r2SCAN meta-GGA predicts that FeCu5 [Amm2] has a Fe-3d N(EF) per eV per Fe atom of 1.14 and a Cu-3d N(EF) per eV per Cu atom of 0.12.
r2SCAN meta-GGA predicts that Fe3Se4 [C2/m] has a Fe-3d N(EF) per eV per Fe atom of 0.56 and a Se-4p N(EF) per eV per Se atom of 0.30.
r2SCAN meta-GGA gives CaScNi2Si4 [Amm2] a Ca-3d N(EF) per eV per Ca atom of 0.25, a Sc-3d N(EF) per eV per Sc atom of 0.60, a Ni-3d N(EF) per eV per Ni atom of 0.31 and a Si-3p N(EF) per eV per Si atom of 0.21.
r2SCAN meta-GGA predicts that Hf2Fe5GeB2 [P4/mbm] has a Hf-5d N(EF) per eV per Hf atom of 0.25, a Fe-3d N(EF) per eV per Fe atom of 0.67, a Ge-4s N(EF) per eV per Ge atom of 0.011, a Ge-4p N(EF) per eV per Ge atom of 0.058 and a B-2p N(EF) per eV per B atom of 0.095.
r2SCAN meta-GGA gives YZr4Ir5 [P4/mmm] an Y-4d N(EF) per eV per Y atom of 0.44, a Zr-4d N(EF) per eV per Zr atom of 0.57 and an Ir-5d N(EF) per eV per Ir atom of 0.68.
r2SCAN meta-GGA gives LaY2In6 [P6/mmm] a La-5d N(EF) per eV per La atom of 0.79, a La-4f N(EF) per eV per La atom of 0.12, an Y-4d N(EF) per eV per Y atom of 0.78, an In-5s N(EF) per eV per In atom of 0.073 and an In-5p N(EF) per eV per In atom of 0.25.
r2SCAN meta-GGA gives NiCu3 [P-6m2] a Ni-3d N(EF) per eV per Ni atom of 0.91 and a Cu-3d N(EF) per eV per Cu atom of 0.099.
r2SCAN meta-GGA gives Y2ZrIr4Ga3 [P-4m2] an Y-4d N(EF) per eV per Y atom of 0.50, a Zr-4d N(EF) per eV per Zr atom of 0.58, an Ir-5d N(EF) per eV per Ir atom of 0.31, a Ga-4s N(EF) per eV per Ga atom of 0.049 and a Ga-4p N(EF) per eV per Ga atom of 0.34.
r2SCAN meta-GGA gives Ba4GaGe3 [Pmm2] a Ba-5d N(EF) per eV per Ba atom of 0.35, a Ga-4s N(EF) per eV per Ga atom of 0.016, a Ga-4p N(EF) per eV per Ga atom of 0.65, a Ge-4s N(EF) per eV per Ge atom of 0.009 and a Ge-4p N(EF) per eV per Ge atom of 0.11.
r2SCAN meta-GGA gives La2Pt3AgGa4 [P-4m2] a La-5d N(EF) per eV per La atom of 0.91, a La-4f N(EF) per eV per La atom of 0.086, a Pt-5d N(EF) per eV per Pt atom of 0.29, an Ag-4d N(EF) per eV per Ag atom of 0.089, a Ga-4s N(EF) per eV per Ga atom of 0.048 and a Ga-4p N(EF) per eV per Ga atom of 0.57.
r2SCAN meta-GGA gives Cu3SeS [P63mc] a Cu-3d N(EF) per eV per Cu atom of 0.45, a Se-4p N(EF) per eV per Se atom of 0.67 and a S-3p N(EF) per eV per S atom of 0.69.
r2SCAN meta-GGA predicts that La2Ir4GaAs3 [P-4m2] has a La-5d N(EF) per eV per La atom of 0.77, a La-4f N(EF) per eV per La atom of 0.11, an Ir-5d N(EF) per eV per Ir atom of 0.48, a Ga-4s N(EF) per eV per Ga atom of 0.088, a Ga-4p N(EF) per eV per Ga atom of 0.56 and an As-4s N(EF) per eV per As atom of 0.050.